Simulation summary

Q: What does DFT-r2SCAN give for ZrTiN (space group Pmmn)?
A: The optical absorption per unit volume of a small spherical particle in water between 400 and 700 nm is 17 μm²/μm³ and the optical absorption per unit volume of a small spherical particle in water between 700 and 1350 nm is 5.5 μm²/μm³.

Task: estimate the r²SCAN+rVV10 result for LaY5Te6 (space group #12).
Answer: optical absorption per unit volume of a small spherical particle in water between 400 and 700 nm 28 μm²/μm³ and optical absorption per unit volume of a small spherical particle in water between 700 and 1350 nm 17 μm²/μm³

Q: What does DFT-r2SCAN give for La2Pd2Al (space group C2/c)?
A: The optical absorption per unit volume of a small spherical particle in water between 400 and 700 nm is 23 μm²/μm³ and the optical absorption per unit volume of a small spherical particle in water between 700 and 1350 nm is 4.5 μm²/μm³.

Q: What does DFT-r2SCAN give for CaPtSn3 (space group I4mm)?
A: The optical absorption per unit volume of a small spherical particle in water between 400 and 700 nm is 13 μm²/μm³ and the optical absorption per unit volume of a small spherical particle in water between 700 and 1350 nm is 4.9 μm²/μm³.